Sr2Rh5Zn5 [Pmmm] by DFT (r2SCAN) → E_hull 4 meV atom⁻¹, E_coh 3.61 eV per atom, DOS(E_F) 0.41 per eV per atom, unenhanced Sommerfeld coefficient γ 11.6 mJ/(mol K²), ρ 8.09 g/cm^3
Co4Pt2Cu(11-20) surface [R-3m], 5.2 Å slab by PBEsol+DMFT → linear specific heat coefficient γ 197.40 mJ/(mol K²)
amorphous silicon lanthanum zirconium oxynitride (Si0.5La0.39Zr0.11O1.313N0.328) by r2SCAN+rVV10 (remark: a learned potential made the glass) → S_vib at T = 300 K 2.21 k_B per atom, zero-point vibrational energy 81.6 meV atom⁻¹
GaAlAsBi [P3m1] by DFT (PBEsol) → min. optical phonon freq. at Γ (imag. as negative) 39.18 cm-1, average linear CTE at 300 K 4.410 10⁻⁶/K, α_⊥c(300 K) 4.076 10⁻⁶/K, c-axis coefficient of thermal expansion (CTE) at 300 K 5.080 10⁻⁶/K, mode-averaged Grüneisen parameter at T = 300 K 0.494, Cp (300 K) 93.48 J/(mol K)
Hf2TiPt4Sb4 [I-42m] by DFT (r2SCAN) → lattice vibrational entropy at 50 K 46 J/(mol K), lattice vibrational entropy at 100 K 147 J/(mol K), lattice vibrational entropy at 200 K 304 J/(mol K), lattice vibrational entropy at 298 K 406 J/(mol K), lattice vibrational entropy at 600 K 593 J/(mol K), lattice vibrational entropy at 1000 K 732 J/(mol K)
La2Mg6Ag3 [P-62m] by DFT (r2SCAN) → E_hull 100 meV atom⁻¹, E_coh 2.55 eV per atom, DOS(E_F) 0.84 per eV per atom, unenhanced Sommerfeld coefficient γ 21.8 mJ/(mol K²), ρ 4.51 g/cm^3
Sn4Bi3 [R-3m] by r2SCAN+rVV10 → E_hull 79 meV atom⁻¹, E_coh 2.99 eV per atom, DOS(E_F) 0.42 per eV per atom, unenhanced Sommerfeld coefficient γ 7.00 mJ/(mol K²), ρ 8.51 g/cm^3, formation energy per atom including spin-orbit coupling 0.093 eV per atom
SrMn2Sb2 [P-3m1] by r2SCAN+rVV10 → lattice vibrational entropy at 50 K 28.0 J/(mol K), lattice vibrational entropy at 100 K 79.0 J/(mol K), lattice vibrational entropy at 200 K 152.5 J/(mol K), lattice vibrational entropy at 298 K 199.5 J/(mol K), lattice vibrational entropy at 600 K 285.0 J/(mol K), lattice vibrational entropy at 1000 K 348.5 J/(mol K)
CoCu [R-3m], under 10 GPa by PBEsol+DMFT → linear specific heat coefficient γ 33.08 mJ/(mol K²)
La2GaAl7 [P-4m2] by DFT (r2SCAN) → E_hull 33 meV atom⁻¹, E_coh 3.98 eV per atom, DOS(E_F) 0.46 per eV per atom, unenhanced Sommerfeld coefficient γ 10.9 mJ/(mol K²), ρ 4.21 g/cm^3
Co4Ni4Ir [C2/m] by DFT (r2SCAN) → E_hull 26 meV atom⁻¹, E_coh 4.96 eV per atom, DOS(E_F) 0.94 per eV per atom, unenhanced Sommerfeld coefficient γ 19.89 mJ/(mol K²), ρ 10.99 g/cm^3, formation energy per atom including spin-orbit coupling 0.002 eV per atom
BaSn(BO3)2 [R-3] by DFT (r2SCAN) → constant-volume heat capacity at 50 K 33 J/(mol K), constant-volume heat capacity at 100 K 74 J/(mol K), constant-volume heat capacity at 200 K 128 J/(mol K), constant-volume heat capacity at 298 K 161 J/(mol K), constant-volume heat capacity at 600 K 212 J/(mol K), constant-volume heat capacity at 1000 K 234 J/(mol K)